DFT results

r2SCAN+U gives Na2Ti3Cl8 (space group C2/m, No. 12) (temperature: 300 K) a median free path (heat carriers) of 14 nm, a median speed (heat carriers) of 2.1 km/s and a median lifetime (heat carriers) of 6.0 ps. r2SCAN+rVV10 gives Cd4BeSe5 (space group I-4, No. 82) (temperature: 300 K) a median free path (heat carriers) of 170 nm, a median speed (heat carriers) of 2.0 km/s and a median lifetime (heat carriers) of 70 ps. r2SCAN meta-GGA predicts that AgIrTeO6 (space group P-31c, No. 163) (temperature: 300 K) has a median free path (heat carriers) of 28 nm, a median speed (heat carriers) of 2.3 km/s and a median lifetime (heat carriers) of 13 ps. r2SCAN meta-GGA predicts that Hf2FePtBi2 (space group I-42d, No. 122) (temperature: 300 K) has a median free path (heat carriers) of 53 nm, a median speed (heat carriers) of 2.0 km/s and a median lifetime (heat carriers) of 25 ps. r2SCAN meta-GGA gives Zn2SnSiAs4 (space group I-4, No. 82) (temperature: 300 K) a median free path (heat carriers) of 210 nm, a median speed (heat carriers) of 2.4 km/s and a median lifetime (heat carriers) of 73 ps. r2SCAN+rVV10 gives Ba6IrP2Br3 (space group C2/m) (at 600 K) a median free path (heat carriers) of 9.1 nm, a median speed (heat carriers) of 1.5 km/s and a median lifetime (heat carriers) of 5.8 ps. r2SCAN+rVV10 predicts that Ruddlesden-Popper Ba3Zr2S7 (space group P42/mnm, No. 136) (temperature: 300 K) has a median free path (heat carriers) of 2.5 nm, a median speed (heat carriers) of 2.1 km/s and a median lifetime (heat carriers) of 0.81 ps. r2SCAN meta-GGA predicts that BiInO4 (space group P2/c) (at 300 K) has a median free path (heat carriers) of 58 nm, a median speed (heat carriers) of 2.4 km/s and a median lifetime (heat carriers) of 21 ps.